crystal  space group  case  functional  remark  formation energy per atom [eV/atom]  experiment
Al1 In4 Ti5  No. 123  -  DFT (PBEsol)  -  -0.25  -
H8 Ir1 La1 Li2  No. 147  -  DFT (r2SCAN)  -  -0.58  -
S2 Sc2 Se1  No. 166  -  DFT (LDA)  -  -2.01  -
O6 Se2 Sn1  No. 205  -  DFT (r2SCAN)  -  -1.14  -
Hg2 Mg2 S1 Se1 Te2  No. 38  -  PET-OMat-S (machine-learned potential)  -  -0.60  -
Mn3GeN  Cmcm  -  DFT (r2SCAN)  -  -0.40  -
Ba1 Ca1 Fe1 Se6 Sr1  No. 216  -  hybrid DFT (HSE06)  -  -1.07  -
omeiite (OsAs$_2$)  No. 58  -  DFT (r2SCAN)  -  -0.29  -
Ca1 P2 Sr1  No. 189  -  hybrid DFT (HSE06)  -  -1.18  -
Cs1 H2 O4 P1  No. 11  -  r²SCAN+D3  -  -1.99  formation enthalpy = -374 kcal/mol (298 K)
B3 Ca4 Gd1 O10  No. 8  -  vdW-DF-cx  -  -3.10  -
Fe2 Mn1 Pd1  No. 129  -  DFT (r2SCAN)  -  -0.25  -
Os2 Si3  No. 60  -  DFT (PBEsol)  -  -0.50  formation enthalpy = -49.5 kcal/mol (298 K)
As4 In7 P1 Sb2  No. 160  -  BEEF-vdW  -  -0.16  -
Co5 Fe1 Ga6  No. 71  -  DFT (r2SCAN)  -  -0.14  -
Al4 Cu1 Rh3  No. 47  -  OFR2  -  -0.85  -
La1 O9 V3  No. 11  -  DFT (r2SCAN)  -  -2.85  -
TiAl5TaFe2  Cm  -  PET-OMat-S (machine-learned potential)  -  -0.22  -
Ga3 In1 Pd12  No. 123  -  DFT (r2SCAN)  -  -0.45  -
Ca1 Cs1 Mg1 Rb1 Sb2  No. 6  superlattice with 2/2 periodicity  DFT (r2SCAN)  -  -0.86  -
Ca1 Ni2 Ti1  No. 123  -  MS-PBEl  doubtful: it includes the strain energy of another functional's geometry  -0.18  -
GeSi5C2  R3m  -  optPBE-vdW  -  0.33  -
B-type Dy$_2$Si$_2$O$_7$  -  -  DFT (r2SCAN)  -  -3.52  -
C14H8ClCuN5O4  Cc  -  r²SCAN+rVV10  -  0.03  -